Calculated properties

Crystal, Space group, Method, Total spin moment [μB per formula unit]
KInSb3P, Pnma, r2SCAN, 0.00
HfRh3B4, P63/m, r2SCAN, 0.00
MgIr2Si, Fm-3m, BEEF-vdW, 0.00
Nb5MoB12, R-3m, r2SCAN, 0.00